First-principles data

[HSE06] triclinic NbP4S10Cl5 (P-1): computed Eg^dir = 2.06 eV, computed band gap in the presence of spin-orbit coupling = 2.03 eV
[HSE06] AgP3O9 (C2221): computed Eg^dir = 1.60 eV
[r2SCAN+rVV10] tetragonal UCl4F (I4/m): computed Eg^dir = 1.63 eV, computed band gap in the presence of spin-orbit coupling = 1.24 eV
[HSE06] tetragonal BiPbLiF8 (I-4): computed Eg^dir = 4.07 eV, computed band gap in the presence of spin-orbit coupling = 4.03 eV, computed smallest same-k valence-to-conduction gap with SOC = 4.03 eV